Simulation summary

According to r2SCAN+rVV10, Ba₃Ge₂N₂ in P2₁/m, monoclinic has a u_rms(Ba) along a at 298 K of 0.098 Å, a root-mean-square displacement of barium atoms along b at 298 K of 0.103 Å, a 298 K rms displacement ⟨u_c²⟩^(1/2) of barium atoms of 0.096 Å, a u_rms(Ge) along a at 298 K of 0.102 Å, a root-mean-square displacement of germanium atoms along b at 298 K of 0.107 Å and a 298 K rms displacement ⟨u_c²⟩^(1/2) of germanium atoms of 0.101 Å.